{"compound": "BaCu9Sn4", "space_group": "I4/mcm", "method": "r²SCAN", "energy of formation [eV per atom]": -0.15}
{"compound": "Tl2NaLaF6", "space_group": "I4/m", "method": "r²SCAN", "energy of formation [eV per atom]": -3.04}
{"compound": "TiNbMoZn", "space_group": "P4mm", "method": "r2SCAN+rVV10", "energy of formation [eV per atom]": -0.16}
{"compound": "SbTiO3", "space_group": "R3m", "method": "HSE06", "energy of formation [eV per atom]": -2.15}
{"compound": "Y3GaS6", "space_group": "Cmc2_1", "method": "r2SCAN+rVV10", "energy of formation [eV per atom]": -2.04}
{"compound": "K2PdF3Cl", "space_group": "Amm2", "method": "SevenNet-0 (machine-learned potential)", "energy of formation [eV per atom]": -1.98}
{"compound": "Sr2LaPuO6", "space_group": "P21/c", "method": "r2SCAN+U", "energy of formation [eV per atom]": -3.34}
{"compound": "ScWC2", "space_group": "P63/mmc", "method": "r²SCAN", "energy of formation [eV per atom]": -0.49}
{"compound": "K2GeOS2", "space_group": "C2/m", "method": "r2SCAN+rVV10", "energy of formation [eV per atom]": -1.41}
{"compound": "K2LiInAs2", "space_group": "Cmce", "method": "r2SCAN+rVV10", "energy of formation [eV per atom]": -0.73}
{"compound": "PdAuSb2", "space_group": "P-3m1", "method": "MS-B86bl", "remark": "doubtful: it includes the strain energy of another functional's geometry", "energy of formation [eV per atom]": -0.33}
{"compound": "Hf7ZrSi8", "space_group": "Cm", "method": "r²SCAN", "energy of formation [eV per atom]": -0.87}
{"compound": "RbLiZn3O4", "space_group": "Cm", "method": "r²SCAN", "energy of formation [eV per atom]": -1.67}
{"compound": "KAlBr4 (potassium tetrabromoaluminate)", "space_group": "Pnna", "method": "r2SCAN+rVV10", "energy of formation [eV per atom]": -1.57}
{"compound": "BaSrAlTaO6", "space_group": "F-43m", "method": "HSE06", "energy of formation [eV per atom]": -3.13}
{"compound": "Ni2AuSn", "space_group": "F-43m", "method": "PBEsol", "energy of formation [eV per atom]": 0.01}